{"compound": "AgSbTeS", "space_group": "#160", "method": "vdW-DF3-opt2", "formation enthalpy [eV per atom]": -0.12}
{"compound": "HgGeS", "space_group": "#156", "method": "r2SCAN+rVV10 shifted to the HSE06 gap", "computed absorption edge offset above Eg [eV]": 0.71, "direct-transition absorption onset at α = 10 × 10⁴ cm⁻¹ [eV]": 1.80, "absorption coefficient at 589 nm from direct transitions [per μm]": 39, "ideal PCE at 0.5 μm absorber thickness (direct transitions only) [%]": 14.3}